| Compound | Space group | System | Theory | Remark | Result |
|---|---|---|---|---|---|
| Nb₅Te₄ | I4/m | - | PBEsol | - | density of states within about 0.2 eV of the Fermi energy 0.585 states/eV per atom |
| ZrNiAgAl | P3̄m1 | - | r2SCAN+rVV10 | - | density of states within about 0.2 eV of the Fermi energy 0.447 states/eV per atom |
| HfNb₂C₂ | R3̄m | - | optB88-vdW | - | density of states within about 0.2 eV of the Fermi energy 0.292 states/eV per atom |
| Hg₄Ag₃ | I4/mmm | - | PBEsol | - | density of states within about 0.2 eV of the Fermi energy 0.314 states/eV per atom |
| PbCdSn₂Sb₄ | I4̄ | (001)-plane biaxial strain: +0.8% | HSE06 | - | density of states within about 0.2 eV of the Fermi energy 0.169 states/eV per atom; energy relative to the unstrained structure 0.520 meV per atom; mean biaxial stress (tension positive) 0.272 GPa |
| MnFe₄ | C2/m | (001)-plane biaxial strain: +2.4% | PBEsol | - | density of states within about 0.2 eV of the Fermi energy 0.917 states/eV per atom; spin polarization near E_F 41.08 %; maximum spin magnetic moment on a single atom 2.254 μ_B; energy relative to the unstrained structure 16.45 meV per atom; mean biaxial stress (tension positive) 10.04 GPa |
| In₂Te | C2/m | - | r2SCAN | doubtful | density of states within about 0.2 eV of the Fermi energy 0.351 states/eV per atom |
| Ta₄FeZn | P4/mcc | (101)-oriented surface, 7.8 Å thick film | PBEsol | - | density of states within about 0.2 eV of the Fermi energy 1.160 states/eV per atom |
| TiVC2 | P3m1 | on the lattice of TiSiC2 | LDA | - | density of states within about 0.2 eV of the Fermi energy 0.555 states/eV per atom; average v_F 3.182 10⁵ m/s |
| Zr₂TaNbGe₂ | Immm | - | LDA | - | density of states within about 0.2 eV of the Fermi energy 0.457 states/eV per atom |
| Ta2WMo | P4mm | - | HSEsol | - | density of states within about 0.2 eV of the Fermi energy 0.485 states/eV per atom; average v_F 8.292 10⁵ m/s |
| Cu₂GeSSe₂ | Imm2 | - | optB88-vdW | - | density of states within about 0.2 eV of the Fermi energy 0.192 states/eV per atom |